DFT results

crystal, space group, case, method, remark, result, measured
Ba5Ga5Sn, P-6m2, -, r2SCAN, -, states at the Fermi level per eV per atom of its element (Ba 5d) 0.42; states at the Fermi level per eV per atom of its element (Ga 4s) 0.019; states at the Fermi level per eV per atom of its element (Ga 4p) 0.44; states at the Fermi level per eV per atom of its element (Sn 5s) 0.006; states at the Fermi level per eV per atom of its element (Sn 5p) 0.27, -
hexagonal La2O3, P-3m1, Al on La's site next to interstitial O, PBE0, the host may rearrange around Al_La–O_i(+2); the host may rearrange around O_i(+2), binding energy (positive if they attract) (Al_La(0) + O_i(+2) → Al_La–O_i(+2)) 0.48 eV, -
Sc5SbAs4, No. 87, -, r2SCAN, -, absorption of a small sphere in water (400 to 700 nm) 12 μm²/μm³; absorption of a small sphere in water (700 to 1350 nm) 4.0 μm²/μm³, -
CoNdGe, No. 129, -, r2SCAN, -, plasma frequency 1.87 eV; rms Fermi velocity 2.79 ×10⁵ m/s; resistivity times mean free path 44.1 ×10⁻¹⁶ Ω m²; lowest plasma frequency 1.25 eV; highest plasma frequency 2.11 eV; resistivity times mean free path along best axis 35.4 ×10⁻¹⁶ Ω m², -
Ga2O3 (10-11) (R-3c) on HoN (100) (Fm-3m), -, -, r²SCAN+rVV10 with HSE06 band edges, 4f levels left out, valence offset (film less substrate) -2.55 eV; conduction offset (film less substrate) 1.26 eV, -
zuktamrurite (iron diphosphide), -, -, r2SCAN, -, isochoric specific heat at 298 K 0.506 J/(g K), -
Pd2Si (palladium silicide), No. 189, -, TPSS, -, density of states within about 0.4 eV of the Fermi level 0.228 states/eV per atom, -
SiGe, No. 38, -, HSE06, -, lowest optical phonon at the zone centre (negative if imaginary) 75.65 cm⁻¹, -
Ba2AsSe3Br, No. 62, "potassium substituting for barium (K_Ba), 4c site at fractional coordinates (0.13, 0.25, 0.14), growth optimized for forming this defect", r²SCAN+rVV10 with HSE06 band edges, further charges may be stable, formation energy with Fermi level in mid gap -0.23 eV, -
RuCu2Sr3O9, No. 164, -, r²SCAN+U, -, net magnetic moment 0.00 μB/atom, -
IrNi14Cr, No. 38, -, r2SCAN, -, site moments (Cr) 2.40 μB; site moments (Ir) 0.22 μB, -
IrSc2YO8, No. 65, -, r2SCAN, -, "sizes of spin moments (with spin-orbit coupling, Ir) 0.67 μB", -
Al0.625Ga0.375N/In0.0625Al0.9375N heterojunction on a (0001) AlN substrate, -, -, HSE06 with spin–orbit coupling, -, electron barrier from the first layer into the second 0.173 eV; calculated first layer's gap 4.692 eV; calculated second layer's gap 4.974 eV, -
Aurivillius-phase barium bismuth niobate, -, -, HSE06, -, calculated least direct gap 3.21 eV; calculated band gap with spin-orbit coupling 2.82 eV; calculated least direct gap with spin-orbit coupling 3.15 eV, band gap 3.3 eV (tetragonal)
Ir3Ni2Sr, No. 191, -, r2SCAN, -, nearest neighbours (Ni–Ir) 2.53 Å; nearest neighbours (Sr–Ni) 3.05 Å, -
GeSe on PbBi2Te4, -, -, r²SCAN+rVV10, "unreliable, as it has next to no gap", binding energy 18.24 meV/Å²; spacing 3.33 Å, -
N (nitrogen), No. 167, -, r²SCAN+rVV10, -, mean electron effective mass 3.90 m_e, -
GaAl3BP5, R3m, -, HSE06, -, calculated band gap 1.88 eV, -
RhLa3O6, No. 148, -, r²SCAN with spin–orbit coupling, "The undoped crystal's own electrons and holes change the coefficient by 10 μV/K or more up to 10¹⁸ per cm³ at 900 K, and the second set's often at heavier doping and lower temperature too. Those values hang on the gap, and on giving electrons and holes the same relaxation time. r2SCAN usually makes a gap too narrow. HSE06 gives these bands a gap of 3.23 eV; The holes are so heavy that they may hop rather than move in bands, which the calculation assumes", undoped Seebeck coefficient with scattering by density of states (900 K) -630 μV/K, -
Na13K2(1 0 0) slab, No. 136, -, r2SCAN, -, surface energy 0.20 J/m2, -
In2PbS4(1 0 1) slab, No. 62, "top layer S, then In, from the bulk band edges", HSE06, -, surface electron affinity 4.97 eV, -
melilite-type ZnBa2Ge2OS6, -, p-type transport, HSE06 with spin–orbit coupling, -, Seebeck coefficient at 900 K (doping 1e+18 per cm³) 799 μV/K; Seebeck coefficient at 900 K (doping 1e+19 per cm³) 601 μV/K; Seebeck coefficient at 900 K (doping 1e+20 per cm³) 402 μV/K; Seebeck coefficient at 900 K (doping 1e+21 per cm³) 204 μV/K, -
Ni4MnTa, No. 216, -, r2SCAN, "metallic, and in good metals electrons carry most of the heat", bulk over shear modulus 1.78; longitudinal sound speed 5.93 km/s; transverse sound speed 3.36 km/s; mean sound speed 3.74 km/s; Debye temperature 485 K; minimum lattice thermal conductivity 1.3 W/(m K), -
AlCu2Ni, No. 123, -, PET-OMat-S (machine-learned potential), -, bulk modulus 151 GPa, -
ThSe2I2, No. 12, -, r²SCAN+rVV10, -, energy above hull 5 meV/atom; cohesive energy 4.26 eV/atom; density 5.65 g/cm³; formation energy with spin-orbit coupling -1.322 eV/atom, -
RuMg6Te2, No. 189, -, r2SCAN, -, net magnetic moment 0.02 μB/atom, -
a-Sn0.41Zn0.34Ga0.25O1.535, -, -, r²SCAN+rVV10, a learned potential made the glass, harmonic heat capacity (100 K) 0.186 J/(g K); harmonic heat capacity (150 K) 0.274 J/(g K); harmonic heat capacity (200 K) 0.341 J/(g K); harmonic heat capacity (250 K) 0.392 J/(g K); harmonic heat capacity (300 K) 0.429 J/(g K); harmonic heat capacity (400 K) 0.476 J/(g K), -
isoferroplatinum (Pt3Fe), -, -, r2SCAN, -, mean Bader charge (Fe) 1.05 e; mean Bader charge (Pt) -0.35 e, -
MnPbLi4O6, No. 5, -, r²SCAN+U, -, "electrons per atom (filled shells, O 2p) 5.1; band centre from the valence band top (filled shells, O 2p) -1.90 eV", -
Ru4Zr5Mg, No. 123, -, r2SCAN, "metallic, and in good metals electrons carry most of the heat", bulk over shear modulus 1.98; longitudinal sound speed 5.30 km/s; transverse sound speed 2.91 km/s; mean sound speed 3.25 km/s; Debye temperature 368 K; minimum lattice thermal conductivity 0.90 W/(m K), -
1T-ZrTe2, P-3m1, -, r2SCAN, -, lowest plasma frequency of any direction 1.42 eV; highest plasma frequency of any direction 2.54 eV; plasma frequency along a 2.54 eV; plasma frequency along b 2.54 eV; plasma frequency along c 1.42 eV; root-mean-square Fermi velocity 4.83 10⁵ m/s, -
NpCuFrTe3, No. 63, -, r²SCAN+rVV10, -, mean Bader charge (Fr) 0.78 e; mean Bader charge (Cu) 0.18 e; mean Bader charge (Np) 1.68 e; mean Bader charge (Te) -0.88 e, -